{"compound": "Li2HfNbIrPtGa2", "space_group": "R3m, No. 160", "method": "r²SCAN", "volume of the conventional unit cell (hexagonal axes, Z = 3) [Å³]": 357.4}